{"formula": "Cs2CrCl4F2", "sg": "C2/m", "xc": "r²SCAN+U+rVV10", "unit-cell volume [Å³]": 455.0, "number of formula units Z": 2}
{"formula": "rhombohedral Fe3Ni2", "sg": "R-3m, no. 166", "xc": "DFT-PBE", "unit cell volume (hexagonal axes, 15 atoms) [Å³]": 174.5}
{"formula": "CdPt5As", "sg": "P4/mmm", "xc": "TM", "volume of the conventional unit cell (7 atoms) [Å³]": 112.8}
{"formula": "monoclinic SrMgZnN2", "sg": "P21/c, no. 14", "xc": "HSEsol", "conventional cell volume (20 atoms) [Å³]": 269.4, "volume per atom [Å³]": 13.47}
{"formula": "ZnSO4·7H2O", "sg": "P212121", "xc": "HSEsol", "cell volume V [Å³]": 934.2, "number of atoms in the cell": 108}
{"formula": "orthorhombic Ti16Os16Ir16Ga15Ge", "sg": "Fmm2, no. 42", "xc": "DFT (r2SCAN)", "volume of the conventional unit cell (256 atoms) [Å³]": 3622}
{"formula": "rhombohedral BaScAlB2O7", "sg": "R3, no. 146", "xc": "MACE-MPA-0 (machine-learned potential)", "unit-cell volume (hexagonal axes, 36 atoms) [Å³]": 596.4}
{"formula": "rhombohedral In4Ga4As4BiSb3", "sg": "R3m, no. 160", "xc": "DFT-PBEsol", "unit cell volume (hexagonal axes, 48 atoms) [Å³]": 1382}
{"formula": "monoclinic ordered Sn0.25Ge0.75Te", "sg": "Pm, no. 6", "xc": "rev-vdW-DF2", "volume of the unit cell (8 atoms) [Å³]": 232.6}
{"formula": "orthorhombic Zn2ZrO4", "sg": "Pbam, no. 55", "xc": "rigid-ion Morse (force field)", "cell volume [Å³]": 164.1, "number of formula units Z": 2, "volume per atom [Å³]": 11.72}
{"formula": "rhombohedral YSc4Al2", "sg": "R-3m, no. 166", "xc": "DFT (r2SCAN)", "conventional cell volume (hexagonal axes, Z = 3) [Å³]": 477.8}
{"formula": "hexagonal ordered Rb0.5K0.5Ba3", "sg": "P-6m2, no. 187", "xc": "DFT (LDA)", "cell volume V [Å³]": 411.1, "number of atoms in the cell": 8}
{"formula": "BaZnBiH", "sg": "P3m1", "xc": "PET-OMat-S (machine-learned potential)", "unit cell volume (4 atoms) [Å³]": 101.1}
{"formula": "Pd5In", "sg": "C2/m", "xc": "DFT (r2SCAN)", "unit cell volume [Å³]": 187.2, "number of formula units Z": 2, "volume per atom [Å³]": 15.60}
{"formula": "Cs2AgInI6", "sg": "Fm-3m", "xc": "DFT-PBE", "unit-cell volume (Z = 4) [Å³]": 1738}
{"formula": "orthorhombic NiSi", "sg": "Pmmn, no. 59", "xc": "SevenNet-0 (machine-learned potential)", "remark": "doubtful: it relaxed to a cell whose proportions differ from the given one's by over 8%", "volume of the unit cell (Z = 2) [Å³]": 46.72, "volume per atom [Å³]": 11.68}